Calculated properties

Crystal, Symmetry, Method, Energy above hull [meV/atom], Cohesive energy [eV/atom], States at Fermi level [per eV per atom], Unenhanced Sommerfeld coefficient [mJ/(mol K²)], Density [g/cm³], Formation energy with spin-orbit coupling [eV/atom]
Ag2AuGa, P4/mmm, DFT (r2SCAN), 73, 3.04, 0.30, 2.80, 11.78, -0.044